DFT results

Within r2SCAN, PtUO4 (Immm) (temperature: 600, doping: 20) is found to have an electron conductivity effective mass m*c (n = 10²⁰ cm⁻³, T = 600 K) of 10.95 m_0, a complexity factor (n-type, 10²⁰ carriers/cm³, 600 K) of 0.5, a best-axis power factor S²σ at optimal electron doping at 600 K for a relaxation time of 10 fs of 32.7 μW/(cm K²), a hole conductivity effective mass m*c (p = 10²⁰ cm⁻³, T = 600 K) of 1.47 m_0, a Nv*K* for holes (p = 10²⁰ cm⁻³, T = 600 K) of 1.9 and a doping-optimized p-type power factor along the most favorable axis at 600 K for a 10 fs scattering time of 66.0 μW/(cm K²). GaAlSnO5 (C2/m) was studied in r2SCAN, where its CBM effective mass equals 0.37 m_0.